Within MACE-MPA-0 (machine-learned potential), SnPbGe2 (R3m) is found to have a volume of the unit cell (hexagonal axes) of 363.9 Å³, a number of atoms in the cell of 12 and a volume per atom of 30.32 Å³.
GdPd9P5 (P63/mmc) was studied in PBE+U, where its unit cell volume (30 atoms) equals 509.4 Å³ and its volume per atom equals 16.98 Å³.
Within HSEsol, Zr2AlSi2 (Immm) is found to have a volume of the unit cell of 167.7 Å³ and a number of formula units Z of 2.
Within DFT (PBEsol), Ir3Cd7 (Im-3m) is found to have a conventional cell volume of 818.9 Å³ and a number of atoms in the cell of 40.
Within r2SCAN meta-GGA, Mg3InGa4 (Pmma) is found to have a cell volume (16 atoms) of 311.0 Å³.
Within PBE+D3, Na3Ba2SrP3 (Amm2) (remark: doubtful: the cell isn't fully relaxed) is found to have a conventional cell volume of 492.6 Å³ and a number of atoms in the cell of 18.
ZrNbGa (I4/mmm) was studied in DFT (PBEsol), where its volume of the unit cell (Z = 4) equals 220.6 Å³.
Within r2SCAN meta-GGA, ordered Hf0.5Ti0.5N (R3m) is found to have a volume of the conventional unit cell (hexagonal axes) of 159.7 Å³ and a number of atoms in the cell of 12.
Within r2SCAN meta-GGA, Mo6RhAg (Pm-3) is found to have a volume of the conventional unit cell (8 atoms) of 123.9 Å³ and a volume per atom of 15.49 Å³.
rock-salt YS (Fm-3m) was studied in SevenNet-0 (machine-learned potential), where its cell volume V equals 170.1 Å³, its number of formula units Z equals 4 and its volume per atom equals 21.27 Å³.
Within r2SCAN meta-GGA, Ge-I is found to have a volume of the conventional unit cell of 182.8 Å³ and a number of atoms in the cell of 8.
ZrPdAl (Imma) was studied in DFT (PBEsol), where its unit cell volume (Z = 4) equals 200.6 Å³ and its volume per atom equals 16.71 Å³.
Within r2SCAN+rVV10, Hg4MnAl2Te8 (I-4m2) is found to have a cell volume of 980.1 Å³ and a number of atoms in the cell of 30.
AgInSTe (Cc) was studied in MACE-MPA-0 (machine-learned potential), where its unit cell volume (16 atoms) equals 478.6 Å³.
CaYPt2In4 (Amm2) was studied in r2SCAN meta-GGA, where its cell volume V (16 atoms) equals 357.1 Å³.
PbGe11 (P3m1) was studied in GFN1-xTB (tight binding), where its volume of the conventional unit cell (Z = 1) equals 306.6 Å³.
TaPt2 (Immm) was studied in BEEF-vdW, where its unit cell volume equals 97.68 Å³, its number of atoms in the cell equals 6 and its volume per atom equals 16.28 Å³.
Within DFT (PBE), SrMgFeH6 (F-43m) is found to have a volume of the unit cell (Z = 4) of 340.8 Å³ and a volume per atom of 9.467 Å³.
Within DFT (PBEsol), BaPbO3 (R-3) is found to have a unit cell volume (hexagonal axes, 30 atoms) of 517.8 Å³.
Within DFT-LDA, CdCr2S4 thiospinel is found to have a unit cell volume (56 atoms) of 1005 Å³ and a volume per atom of 17.95 Å³.
TaWGe2Si2 (C2/m) was studied in DFT (PBE), where its unit cell volume (12 atoms) equals 180.9 Å³.
Mg3Y4Al (P4/mmm) was studied in DFT-LDA, where its conventional cell volume (8 atoms) equals 199.0 Å³.
Ge2N2O (Cmc21) was studied in DFT (PBE), where its unit cell volume equals 285.7 Å³ and its number of formula units Z equals 4.
Within r2SCAN meta-GGA, LaGa3O3 (P-1) is found to have a unit cell volume (77 atoms) of 1071 Å³.